[r2SCAN] LaNbO3(TeO3) (space group P-1, no. 2): C45 = -0.1 GPa, C46 = 9.3 GPa, C56 = 7.6 GPa
[r2SCAN] Mg2PtZn3 (space group R-3m): C11 = 169 GPa, C12 = 59.1 GPa, C13 = 66.1 GPa, C33 = 226 GPa, C44 = 69.0 GPa, C14 = 13.1 GPa
[r2SCAN+U+rVV10] beta-Ni(OH)2: C11 = 189 GPa, C12 = 76.4 GPa, C13 = 30.3 GPa, C33 = 80.8 GPa, C44 = 38.8 GPa, C14 = -6.0 GPa
[r2SCAN] Sr3Mg2In7 (space group R-3m): C11 = 69.4 GPa, C12 = 24.4 GPa, C13 = 25.7 GPa, C33 = 75.3 GPa, C44 = 21.1 GPa, C14 = -1.1 GPa
[r2SCAN+rVV10] CaBr2·4H2O (space group P-1, no. 2): C24 = -3.0 GPa, C25 = 1.7 GPa, C26 = -0.8 GPa, C34 = -1.5 GPa, C35 = -1.2 GPa, C36 = -2.3 GPa
[r2SCAN] Li2UMo2O10 (space group P-1, no. 2): C45 = 1.4 GPa, C46 = -1.3 GPa, C56 = -0.2 GPa
[r2SCAN] Ti2Nb3Pd (space group P-1, no. 2): C44 = 42.5 GPa, C55 = 48.0 GPa, C66 = 52.8 GPa, C14 = -0.1 GPa, C15 = -1.2 GPa, C16 = -3.4 GPa
[r2SCAN] Y2PtGe2 (space group C2/m): C46 = 6.9 GPa
[r2SCAN] Sr3Y(BO3)3 (space group R-3, no. 148): C11 = 107 GPa, C12 = 35.1 GPa, C13 = 30.2 GPa, C33 = 131 GPa, C44 = 46.2 GPa, C14 = -6.9 GPa
[r2SCAN] Sc2Ru2C3 (space group C2/m, no. 12): C44 = 99.4 GPa, C55 = 83.7 GPa, C66 = 117 GPa, C15 = 22.0 GPa, C25 = -4.7 GPa, C35 = 58.7 GPa
[r2SCAN+U] ZnNiGaO4 (space group C2/c, no. 15): C46 = -2.1 GPa
[r2SCAN+rVV10] CuC10N2H8Cl4 (space group P-1): C24 = 1.4 GPa, C25 = -3.3 GPa, C26 = -0.6 GPa, C34 = 6.2 GPa, C35 = -3.1 GPa, C36 = -1.5 GPa